Calculated properties

When ZrNb4Ir5 (P4/mmm, #123) is calculated with r2SCAN, the bulk modulus B is 259 GPa.